Computed values

According to GGA-PBEsol, Sr2CdC3N6 (C2/m) has an average electronic part of the relative permittivity of 3.635, a linear CTE α_avg (300 K) of 9.393 ppm/°C, a macroscopic Grüneisen parameter at room temperature of 0.996, a heat capacity Cp at room temperature of 212.9 J/(mol K), a standard entropy at 298.15 K of 262.2 J/(mol K) and a direction-averaged n(0) of 1.907.
According to GGA-PBEsol, Ca3HgF8 (Pm-3m) has an average electronic part of the relative permittivity of 2.606, a linear CTE α_avg (300 K) of 19.33 ppm/°C, a macroscopic Grüneisen parameter at room temperature of 1.916, a heat capacity Cp at room temperature of 276.4 J/(mol K), a standard entropy at 298.15 K of 311.0 J/(mol K) and a direction-averaged n(0) of 1.614.
According to GGA-PBEsol, SrCaNBr (P2/m) has an average electronic part of the relative permittivity of 5.098, a linear CTE α_avg (300 K) of 17.19 ppm/°C, a macroscopic Grüneisen parameter at room temperature of 1.612, a heat capacity Cp at room temperature of 94.32 J/(mol K), a standard entropy at 298.15 K of 131.56 J/(mol K) and a direction-averaged n(0) of 2.258.
According to GGA-PBEsol, LuScTa2O8 (P2) has an average electronic part of the relative permittivity of 4.959, a linear CTE α_avg (300 K) of 2.670 ppm/°C, a macroscopic Grüneisen parameter at room temperature of 0.471, a heat capacity Cp at room temperature of 228.4 J/(mol K), a standard entropy at 298.15 K of 235.8 J/(mol K) and a direction-averaged n(0) of 2.227.
According to GGA-PBEsol, GaAlS3 (Cc) has an average electronic part of the relative permittivity of 5.656, a linear CTE α_avg (300 K) of 9.080 ppm/°C, a macroscopic Grüneisen parameter at room temperature of 0.530, a heat capacity Cp at room temperature of 108.65 J/(mol K), a standard entropy at 298.15 K of 132.75 J/(mol K) and a direction-averaged n(0) of 2.378.
According to GGA-PBEsol, YTlTeS (C2/m) has an average electronic part of the relative permittivity of 10.02, a linear CTE α_avg (300 K) of 18.27 ppm/°C, a macroscopic Grüneisen parameter at room temperature of 1.587, a heat capacity Cp at room temperature of 98.80 J/(mol K), a standard entropy at 298.15 K of 177.48 J/(mol K) and a direction-averaged n(0) of 3.166.